DFT results

Q: What does r2SCAN give for orthorhombic FeMn2Ge3 (space group Cmmm, #65)?
A: The C44 is 61.5 GPa, the C55 is 66.7 GPa and the C66 is 99.5 GPa.

Q: What does r2SCAN with HSE06's shift give for amorphous 89.5HfO2-10.5La2O3 (mol%) (remark: a learned potential made the glass)?
A: The theoretical Tauc gap is 5.551 eV and the real part of the refractive index at 633 nm is 2.078.